{"compound": "Ba2OTe", "space_group": "P4/nmm, #129", "method": "r²SCAN", "unit cell volume [Å³]": 258.5, "number of atoms in the cell": 8}
{"compound": "CdMg3Ba2Sb4", "space_group": "C222, #21", "method": "HSE", "unit cell volume [Å³]": 616.6, "number of atoms in the cell": 20}
{"compound": "rock-salt RbF", "space_group": "Fm-3m", "method": "GGA-PBE", "unit cell volume [Å³]": 189.3, "number of formula units Z": 4}
{"compound": "silver thioarsenate", "space_group": "Pmn21, #31", "method": "r²SCAN+D4", "unit cell volume [Å³]": 351.0, "number of atoms in the cell": 16, "volume per atom [Å³]": 21.94}
{"compound": "Nb3TiO4", "space_group": "Pm-3n, #223", "method": "r²SCAN", "unit cell volume [Å³]": 583.7, "number of formula units Z": 6}
{"compound": "CuMoTi2", "space_group": "Fm-3m, #225", "method": "PET-OMat-S (machine-learned potential)", "unit cell volume (16 atoms) [Å³]": 241.5}
{"compound": "WZrGe2", "space_group": "Pmmn, #59", "method": "GGA-PBEsol", "unit cell volume [Å³]": 133.1, "number of formula units Z": 2}
{"compound": "Pb6GeO8", "space_group": "F-43m, #216", "method": "r²SCAN", "unit cell volume (Z = 4) [Å³]": 1265}
{"compound": "Co3GeAl2", "space_group": "P4/mmm", "method": "rSCAN", "unit cell volume [Å³]": 68.89, "number of formula units Z": 1}
{"compound": "PbNiTh", "space_group": "P-62m, #189", "method": "PET-OMat-S (machine-learned potential)", "unit cell volume (Z = 3) [Å³]": 205.4, "volume per atom [Å³]": 22.82}
{"compound": "SiSn", "space_group": "P3m1, #156", "method": "GGA-PBE", "unit cell volume [Å³]": 167.1, "number of formula units Z": 3}
{"compound": "ZnAuAgGeSe4", "space_group": "I-4, #82", "method": "HSE", "unit cell volume (16 atoms) [Å³]": 397.6}
{"compound": "Ti2CSb", "space_group": "P63/mmc, #194", "method": "r²SCAN", "unit cell volume (Z = 2) [Å³]": 119.4, "volume per atom [Å³]": 14.92}
{"compound": "CuCs2As", "space_group": "Cmcm, #63", "method": "r²SCAN", "unit cell volume (Z = 4) [Å³]": 561.1}
{"compound": "VNbMgO6", "space_group": "Cm, #8", "method": "GGA-PBEsol", "unit cell volume (18 atoms) [Å³]": 208.5, "volume per atom [Å³]": 11.59}
{"compound": "Nb2Rh", "space_group": "Fmmm", "method": "rVV10", "unit cell volume (12 atoms) [Å³]": 205.1, "volume per atom [Å³]": 17.09}
{"compound": "Ni2VRuSi8", "space_group": "P4/mmm, #123", "method": "GGA-PBE", "unit cell volume [Å³]": 171.0, "number of formula units Z": 1, "volume per atom [Å³]": 14.25}
{"compound": "Ru2Y2Te", "space_group": "P63/mmc, #194", "method": "r²SCAN", "unit cell volume [Å³]": 244.8, "number of formula units Z": 2, "volume per atom [Å³]": 24.48}
{"compound": "InGa2AlSb2As2", "space_group": "Cm", "method": "DFT-LDA", "unit cell volume [Å³]": 421.2, "number of atoms in the cell": 16}
{"compound": "Ge2Sn", "space_group": "Imm2, #44", "method": "PET-OMAD-S (machine-learned potential)", "unit cell volume [Å³]": 318.4, "number of atoms in the cell": 12}
{"compound": "BiPbAsO6", "space_group": "P312, #149", "method": "r²SCAN", "unit cell volume (9 atoms) [Å³]": 129.9}
{"compound": "GaNi2As", "space_group": "Pmn21, #31", "method": "r²SCAN", "unit cell volume [Å³]": 107.0, "number of formula units Z": 2, "volume per atom [Å³]": 13.38}
{"compound": "gray antimony (Sb)", "method": "PET-OMat-S (machine-learned potential)", "unit cell volume (hexagonal axes) [Å³]": 192.2, "number of atoms in the cell": 6}
{"compound": "Cu2BaLiP2", "space_group": "P-3m1, #164", "method": "r²SCAN", "unit cell volume [Å³]": 105.8, "number of atoms in the cell": 6, "volume per atom [Å³]": 17.64}